According to RPBE, hexagonal Co₃V in P6₃/mmc, no. 194 has a unit cell volume of 271.4 Å³ and a number of atoms in the cell of 24. According to GGA-PBE, B2 ScMg has a volume of the conventional unit cell (2 atoms) of 46.49 Å³. At the r²SCAN level, rhombohedral Ti₃FeCu₂S₈ in R3̄m, no. 166 shows a unit cell volume (hexagonal axes) of 744.7 Å³, a number of atoms in the cell of 42 and a volume per atom of 17.73 Å³. At the TM level, hexagonal AlPtY in P6̄2m, no. 189 shows a volume of the unit cell of 173.9 Å³, a number of atoms in the cell of 9 and a volume per atom of 19.33 Å³. At the r²SCAN level, La3RhIn3Ge2 in P-62m shows a volume of the conventional unit cell (9 atoms) of 221.6 Å³ and a volume per atom of 24.62 Å³. At the PET-OMAD-S (machine-learned potential) level, tetragonal SnPbS₂ in P4/nmm, no. 129 shows a cell volume (Z = 2) of 197.4 Å³. According to GFN1-xTB (tight binding), cubic Pt₇Cd in Fm3̄m, no. 225 has a volume of the conventional unit cell (32 atoms) of 539.7 Å³. According to GGA-PBEsol, orthorhombic Ag₃PS₄ in Pmn2₁, no. 31 has a volume of the conventional unit cell (16 atoms) of 330.3 Å³ and a volume per atom of 20.64 Å³.